Ga3Cu5Cr2 (space group No. 160)
functional: r²SCAN
unit-cell volume (hexagonal axes, Z = 15): 2022 Å³

HgLiKF6 (space group No. 149)
functional: PBEsol
unit cell volume (9 atoms): 145.7 Å³

Tl8TeSe3 (space group No. 81)
functional: PBE
unit cell volume: 416.9 Å³
number of atoms in the cell: 12

Pb2SeTe (space group No. 160)
functional: LDA
volume of the conventional unit cell (hexagonal axes): 454.1 Å³
number of formula units Z: 3
volume per atom: 37.84 Å³